{"compound": "TaNbSn", "space_group": "I4mm", "method": "DFT (r2SCAN)", "Nb NQCC (absolute value) [MHz]": 38.5, "position of the highest-frequency peak in the niobium NQR spectrum [MHz]": 6.42, "principal EFG component Vzz at the Sn site [×10²¹ V/m²]": -6.15, "quadrupole asymmetry parameter for tin": 0.00}